First-principles data

| Crystal | Space group | Method | Result |
|---|---|---|---|
| BaAg6Se4 | P-6m2, No. 187 | r²SCAN | states at the Fermi level per eV per atom of its element (Ag 4d) 0.009; states at the Fermi level per eV per atom of its element (Ba 5d) 0.003; states at the Fermi level per eV per atom of its element (Se 4p) 0.036 |
| Bi2AsSe | P2/c, No. 13 | r2SCAN+rVV10 | states at the Fermi level per eV per atom of its element (Bi 6s) 0.019; states at the Fermi level per eV per atom of its element (Bi 6p) 0.57; states at the Fermi level per eV per atom of its element (As 4s) 0.061; states at the Fermi level per eV per atom of its element (As 4p) 0.19; states at the Fermi level per eV per atom of its element (Se 4p) 0.16 |
| BaZrAs2 | R3m, No. 160 | r2SCAN+rVV10 | states at the Fermi level per eV per atom of its element (Ba 5d) 0.15; states at the Fermi level per eV per atom of its element (Zr 4d) 0.20; states at the Fermi level per eV per atom of its element (As 4s) 0.001; states at the Fermi level per eV per atom of its element (As 4p) 0.15 |
| Ca2PdScO6 | P21/c, No. 14 | r²SCAN | states at the Fermi level per eV per atom of its element (Ca 3d) 0.059; states at the Fermi level per eV per atom of its element (Pd 4d) 1.18; states at the Fermi level per eV per atom of its element (Sc 3d) 0.029; states at the Fermi level per eV per atom of its element (O 2p) 0.53 |
| Ca4YS5 | I4/mmm, No. 139 | r²SCAN | states at the Fermi level per eV per atom of its element (Ca 3d) 0.13; states at the Fermi level per eV per atom of its element (Y 4d) 0.81; states at the Fermi level per eV per atom of its element (S 3p) 0.024 |
| NiAuSb4 | P21/c, No. 14 | r²SCAN | states at the Fermi level per eV per atom of its element (Ni 3d) 0.56; states at the Fermi level per eV per atom of its element (Au 5d) 0.16; states at the Fermi level per eV per atom of its element (Sb 5s) 0.077; states at the Fermi level per eV per atom of its element (Sb 5p) 0.43 |
| TaMo5 | Cmmm, No. 65 | r²SCAN | states at the Fermi level per eV per atom of its element (Ta 5d) 0.41; states at the Fermi level per eV per atom of its element (Mo 4d) 0.39 |
| Sc3PdIn3Ge2 | P-62m | r²SCAN | states at the Fermi level per eV per atom of its element (Sc 3d) 0.88; states at the Fermi level per eV per atom of its element (Pd 4d) 0.27; states at the Fermi level per eV per atom of its element (In 5s) 0.061; states at the Fermi level per eV per atom of its element (In 5p) 0.24; states at the Fermi level per eV per atom of its element (Ge 4s) 0.044; states at the Fermi level per eV per atom of its element (Ge 4p) 0.16 |
| Cr2Rh3 | I4/mmm, No. 139 | r²SCAN | states at the Fermi level per eV per atom of its element (Cr 3d) 0.83; states at the Fermi level per eV per atom of its element (Rh 4d) 0.91 |
| Y3GaC | Imma, No. 74 | r²SCAN | states at the Fermi level per eV per atom of its element (Y 4d) 0.085; states at the Fermi level per eV per atom of its element (Ga 4s) 0.002; states at the Fermi level per eV per atom of its element (Ga 4p) 0.058; states at the Fermi level per eV per atom of its element (C 2p) 0.010 |
| Ca2Au3Zn | Pmm2, No. 25 | r²SCAN | states at the Fermi level per eV per atom of its element (Ca 3d) 0.40; states at the Fermi level per eV per atom of its element (Au 5d) 0.049; states at the Fermi level per eV per atom of its element (Zn 3d) 0.005 |
| Zr5Ir6In | Immm | r²SCAN | states at the Fermi level per eV per atom of its element (Zr 4d) 0.82; states at the Fermi level per eV per atom of its element (Ir 5d) 0.33; states at the Fermi level per eV per atom of its element (In 5s) 0.062; states at the Fermi level per eV per atom of its element (In 5p) 0.47 |
| MgMnRhCu | I-4m2, No. 119 | r²SCAN | states at the Fermi level per eV per atom of its element (Mn 3d) 0.18; states at the Fermi level per eV per atom of its element (Rh 4d) 0.20; states at the Fermi level per eV per atom of its element (Cu 3d) 0.056 |
| La2Pt2Ag | P4/mbm, No. 127 | r²SCAN | states at the Fermi level per eV per atom of its element (La 5d) 1.07; states at the Fermi level per eV per atom of its element (La 4f) 0.091; states at the Fermi level per eV per atom of its element (Pt 5d) 0.14; states at the Fermi level per eV per atom of its element (Ag 4d) 0.030 |
| Dy4Co3Ga16 | P4/mmm, No. 123 | r²SCAN | states at the Fermi level per eV per atom of its element (Dy 5d) 0.18; states at the Fermi level per eV per atom of its element (Co 3d) 0.31; states at the Fermi level per eV per atom of its element (Ga 4s) 0.019; states at the Fermi level per eV per atom of its element (Ga 4p) 0.11 |
| AuIn | Pnma, No. 62 | r²SCAN | states at the Fermi level per eV per atom of its element (Au 5d) 0.061; states at the Fermi level per eV per atom of its element (In 5s) 0.11; states at the Fermi level per eV per atom of its element (In 5p) 0.28 |